Computed values

r2SCAN+U run on orthorhombic Fe3P6O20 (C2221, #20) finished: me* (DOS) = 6.2 m₀, NC (300 K) = 3.9e+20 per cm³, E(next same-spin CB) − E(lowest CB) = 0.00 eV, energy distance to the bottom of the conduction band of opposite spin = 2.45 eV, effective mass of holes = 4.8 m₀, hole density-of-states effective mass = 4.8 m₀
DFT-r2SCAN run on monoclinic KCu3O2(AsO4)2 (C2/m, #12) finished: me* (DOS) = 1.5 m₀, NC (300 K) = 4.6e+19 per cm³, E(next same-spin CB) − E(lowest CB) = 0.52 eV, energy distance to the bottom of the conduction band of opposite spin = 0.11 eV, effective mass of holes = 4.4 m₀, hole density-of-states effective mass = 4.5 m₀
r2SCAN+U run on spinel zinc chromite finished: me* (DOS) = 1.2 m₀, NC (300 K) = 3.3e+19 per cm³, E(next same-spin CB) − E(lowest CB) = 0.05 eV, effective mass of holes = 3.9 m₀, hole density-of-states effective mass = 4.7 m₀, Nv at 300 K = 2.5e+20 per cm³
r2SCAN+rVV10 run on monoclinic Na3ThBr7 (Cm, #8) finished: me* (DOS) = 22 m₀, NC (300 K) = 2.5e+21 per cm³, gap to the next-higher conduction band = 0.05 eV, effective mass of holes = 2.3 m₀, hole density-of-states effective mass = 3.6 m₀, Nv at 300 K = 1.7e+20 per cm³